Calculated properties

TiCuGa2 [P4/mmm] by r2SCAN -> (ρλ)_max (worst transport axis) 15.6 ×10⁻¹⁶ Ω m²
Zr$_{4}$Nb$_{2}$Ga$_{3}$N$_{3}$ [C2/c] by r2SCAN -> (ρλ)_max (worst transport axis) 39.2 ×10⁻¹⁶ Ω m²
La$_{4}$COS$_{2}$ [P2/m] by r2SCAN -> (ρλ)_max (worst transport axis) 24.5 ×10⁻¹⁶ Ω m²
rhombohedral VWMnCo9 [R3m, #160] by r2SCAN -> (ρλ)_max (worst transport axis) 18.6 ×10⁻¹⁶ Ω m², transport spin polarization 5 %
MgPdZn [Cmcm] by r2SCAN -> (ρλ)_max (worst transport axis) 15.4 ×10⁻¹⁶ Ω m²
VCrRhPt [I-4m2] by r2SCAN -> (ρλ)_max (worst transport axis) 13.3 ×10⁻¹⁶ Ω m²
Mg$_{3}$RuZn$_{8}$ [P3m1] by r2SCAN -> (ρλ)_max (worst transport axis) 49.8 ×10⁻¹⁶ Ω m²
Ta$_{2}$Ni$_{3}$Ge [P6$_{3}$/mmc] by r2SCAN -> (ρλ)_max (worst transport axis) 20.0 ×10⁻¹⁶ Ω m², transport spin polarization 19 %
UPtGe [Imm2] by r2SCAN -> (ρλ)_max (worst transport axis) 146 ×10⁻¹⁶ Ω m²
Y$_{4}$Rh$_{9}$Ga$_{5}$ [R$\bar{3}$m] by r2SCAN -> (ρλ)_max (worst transport axis) 32.2 ×10⁻¹⁶ Ω m²
ZrTa$_{2}$N [P4/nmm] by r2SCAN -> (ρλ)_max (worst transport axis) 14.4 ×10⁻¹⁶ Ω m²
Sc$_{3}$Zr$_{3}$RuTe$_{2}$ [P$\bar{6}$2m] by r2SCAN -> (ρλ)_max (worst transport axis) 47.9 ×10⁻¹⁶ Ω m²